| crystal | space group | method | remark | result |
|---|---|---|---|---|
| AgBiF4 | P4/mmm | PBEsol | - | unit cell volume 90.13 Å³; number of atoms in the cell 6 |
| Ti2Ta2C3 | C2/m | r²SCAN | - | unit cell volume 168.5 Å³; number of formula units Z 2 |
| Ba6SiGeO10 | I-42m | rigid-ion Morse (force field) | - | cell volume V 623.7 Å³; number of formula units Z 2 |
| MgIn2Te4 | I-4 | rev-vdW-DF2 | - | unit cell volume 496.4 Å³; number of atoms in the cell 14 |
| La2Be2SnO7 | P-421m, tetragonal | r²SCAN | - | unit cell volume 309.6 Å³; number of atoms in the cell 24 |
| B2SbAs | Cm, monoclinic | PET-OMAD-S (machine-learned potential) | - | cell volume 375.7 Å³; number of atoms in the cell 24; volume per atom 15.65 Å³ |
| MgMnGe | P4/nmm, tetragonal | MACE-MPA-0 (machine-learned potential) | - | volume of the unit cell 100.5 Å³; number of formula units Z 2 |
| Mg3ZnO4 | C2/m, monoclinic | LDA | - | cell volume 147.0 Å³; number of formula units Z 2 |
| CoPt4Cu | P4/mmm, tetragonal | r²SCAN | - | unit cell volume 84.12 Å³; number of formula units Z 1 |
| Fe3CrO6 | Cm, monoclinic | r2SCAN+U | - | cell volume 218.8 Å³; number of atoms in the cell 20 |
| Cu2CdO4 | I41/a | PBEsol | - | conventional cell volume 298.2 Å³; number of atoms in the cell 28 |
| bismuthinite (bismuth sulfide) | - | r2SCAN+rVV10 | - | cell volume V (20 atoms) 499.8 Å³; volume per atom 24.99 Å³ |
| cubic cesium germanium iodide | - | PET-OMAD-S (machine-learned potential) | - | unit-cell volume (Z = 1) 198.3 Å³ |
| CaFeSn | P4/nmm | LDA | doubtful: it relaxed to a cell whose proportions differ from the given one's by over 8% | unit-cell volume 124.4 Å³; number of formula units Z 2 |
| Ag6AtCl5 | C2/m, monoclinic | r²SCAN | - | cell volume (24 atoms) 551.0 Å³; volume per atom 22.96 Å³ |
| Ti8Mo2NiPt | I4/mmm, tetragonal | vdW-DF3-opt2 | - | unit cell volume 370.7 Å³; number of formula units Z 2; volume per atom 15.45 Å³ |